compound; symmetry; theory; result
Zr₂Ni₂GeSi; P4mm, #99; DFT (PBEsol); "unit cell volume 90.82 Å³; number of formula units Z 1"
CaMg3Ge4As8; P-4; r2SCAN+rVV10; unit-cell volume (16 atoms) 404.0 Å³
NiSbS; P21/c; r2SCAN meta-GGA; conventional cell volume (12 atoms) 216.8 Å³
WOCl₄; I4, #79; DFT-LDA; unit-cell volume (12 atoms) 247.3 Å³